Computed values

r²SCAN+U predicts that a random solid solution of Fe0.75Ni0.25WO4 in #13 has a mixing energy of 0.3 meV/atom, an interaction parameter of 0.009 eV per shared site, a net spin moment of 0.00 μB/atom, a density of 7.58 g/cm³ and a volume above Vegard's law of -0.2 %. r²SCAN+rVV10 and r²SCAN gives monoclinic La2YIn3Te6 in #12 a hole Frohlich coupling of 0.747, a hole polaron binding of 12 meV, a hole polaron mass of 0.22 m_e and a mean longitudinal polar phonon of 16 meV. r2SCAN gives tetragonal Cu3Ga in #139 a reflectance (450 nm) of 52 %, a reflectance (550 nm) of 64 %, a reflectance (633 nm) of 78 % and a reflectance (650 nm) of 80 %. r2SCAN predicts that tetragonal Sc3Zr2Zn in #123 has a field gradient Vzz (Zr) of -0.94 ×10²¹ V/m², a field gradient's asymmetry (Zr) of 0.00, a quadrupole coupling size (Zr) of 4.02 MHz, a highest NQR line (Zr) of 1.21 MHz, a field gradient Vzz (Zn) of -2.03 ×10²¹ V/m² and a field gradient's asymmetry (Zn) of 0.00. r²SCAN+rVV10 gives tetragonal Rb2IrBr2Cl4 in #139 a nearest neighbours (Ir–Cl) of 2.34 Å, a nearest neighbours (Ir–Br) of 2.46 Å and a nearest neighbours (Rb–Cl) of 3.49 Å. r2SCAN gives LaNiAs2 in I-4m2 a mean Bader basin volume (La) of 21.1 Å³, a mean Bader basin volume (Ni) of 13.8 Å³ and a mean Bader basin volume (As) of 23.6 Å³. r²SCAN+rVV10 with HSE06 band edges gives Cmcm BaPdS2(110)/I-42d AgAlSe2(110) a valence offset (film less substrate) of 0.34 eV and a conduction offset (film less substrate) of -0.77 eV. r²SCAN with HSE06 band edges predicts that Mo on Re's site in Rb2Na3ReO6 in C2/m (remark: further charges may be stable) has a transition level above valence band (+1/0) of 1.45 eV, a transition level below conduction band (+1/0) of 2.09 eV, a transition level above valence band (0/-1) of 1.63 eV and a transition level below conduction band (0/-1) of 1.91 eV. r2SCAN predicts that a (010)-oriented surface of α-FeP4 (top layer a half layer of Fe, then 2 P, 2 P and Fe, from the bulk band edges) has a surface ionization energy of 5.39 eV. r2SCAN gives monoclinic SmDy3S6 in #11 a nearest neighbours (Dy–S) of 2.66 Å and a nearest neighbours (Sm–S) of 2.86 Å. HSE12s predicts that cubic SrAu2 in #227 has a calculated band gap of 0.00 eV. r2SCAN predicts that ScPt7Ge2 in I4/mmm has an interband ε2 (0.5 eV) of 61, an interband ε2 (0.75 eV) of 43, an interband ε2 (1 eV) of 24, an interband ε2 (1.25 eV) of 22, an interband ε2 (1.5 eV) of 25 and an interband ε2 (2 eV) of 29. HSE06 predicts that Li3Pr2(BO3)3 in P21/c (remark: 4f levels left out) has a calculated band gap of 6.41 eV. r²SCAN+U predicts that monoclinic W3O6(P2O7) in #11 has a spin polarisation of current of 55 %. r2SCAN gives a Zr substitutional on Sc in C14 Laves phase ScTc2 in #194 (1 in 12) a substitution energy of -0.13 eV. r2SCAN gives orthorhombic UPtGe in #44 a mean Bader basin volume (U) of 20.2 Å³, a mean Bader basin volume (Pt) of 22.5 Å³ and a mean Bader basin volume (Ge) of 17.4 Å³. r2SCAN gives orthorhombic Sc5TiCu6 in #71 a colour CIELAB (L*) of 69, a colour CIELAB (a*) of 7, a colour CIELAB (b*) of 7 and a colour CIELAB (C*) of 10. HSE06+SOC predicts that holes in BaMg2O3 in Immm has a highest power factor over relaxation time (300 K) of 14 ×10¹⁰ W/(m K² s), a highest power factor over relaxation time (600 K) of 43 ×10¹⁰ W/(m K² s) and a highest power factor over relaxation time (900 K) of 70 ×10¹⁰ W/(m K² s). r2SCAN gives orthorhombic CsNbB2O6 in #31 an electron Frohlich coupling of 3.37, an electron polaron binding of 232 meV, an electron polaron mass of 2.2 m_e and a mean longitudinal polar phonon of 65 meV. PBEsol gives orthorhombic ordered Ba0.5Ca0.5PtO3 in #38 a lowest optical phonon at the zone centre (negative if imaginary) of 87.68 cm⁻¹. MACE-MPA-0+D3(BJ) (machine-learned potential) gives monoclinic SrCa2Cd3O6 in #12 a volume of 14.0 Å³ per atom. r²SCAN+rVV10 predicts that R-3m SrCN2(01-12) on I-42d CuGaSe2(101), fit 3 has a work of separation of 0.551 J/m², a shortest distance across of 1.98 Å and an interface dipole of -1.27 eV. HSE06 with spin-orbit coupling where it matters, over all directions predicts that monoclinic Zn3Se2S in #9 has a mean electron effective mass of 0.16 electron masses. r2SCAN predicts that Gd2Ru3Ge5 in Ibam has a log moment slope with log volume of 0.05 and a hydrostatic bulk modulus of 145 GPa. r2SCAN gives the Si–O complex (Si_Al–O_As) in zinc-blende AlAs in #216 a lowest energy found relative to the nearest pair (charge +2, 4.71 Å apart) of -0.64 eV. r2SCAN gives orthorhombic BaSr2IrO5 in #71 a volume of 15.2 Å³ per atom. r²SCAN+SOC gives n-type conduction in wurtzite-stannite Ag2HgSnSe4 (remark: The undoped crystal's own electrons and holes change the coefficient by 10 μV/K or more up to 10¹⁸ per cm³ at 300 K, up to 10¹⁹ at 600 K and up to 10¹⁹ at 900 K, and the second set's often at heavier doping and lower temperature too. Those values hang on the gap, and on giving electrons and holes the same relaxation time. r2SCAN usually makes a gap too narrow. HSE06 gives these bands a gap of 0.41 eV) a Seebeck coefficient at 300 K (doping 1e+18 per cm³) of -67 μV/K and a Seebeck coefficient at 300 K (doping 1e+19 per cm³) of -49 μV/K. r2SCAN predicts that L12 Pt3In in #221 (+0.8% biaxial strain in the (111) plane) has a density of states within about 0.2 eV of the Fermi level of 0.721 states/eV per atom, a mean Fermi velocity of 4.180 10⁵ m/s, an energy relative to the unstrained cell of 2.046 meV/atom and a mean in-plane stress, positive in tension of 2.500 GPa. r²SCAN+rVV10 predicts that monoclinic Sm2TmIn3Te6 in #12 has a nearest neighbours (Tm–Te) of 3.05 Å, a nearest neighbours (Sm–Te) of 3.13 Å and a nearest neighbours (In–Te) of 3.35 Å. PBEsol+U gives trigonal LaCrP2O8 in #147 a largest spin moment on one atom of 2.952 μB. r2SCAN predicts that CaRhPtGa2 in P4/nmm has an interband ε2 (0.5 eV) of 66, an interband ε2 (0.75 eV) of 45, an interband ε2 (1 eV) of 26, an interband ε2 (1.25 eV) of 24, an interband ε2 (1.5 eV) of 28 and an interband ε2 (2 eV) of 19. r2SCAN predicts that monoclinic FeV2Se4 in #12 has a volume of 19.3 Å³ per atom.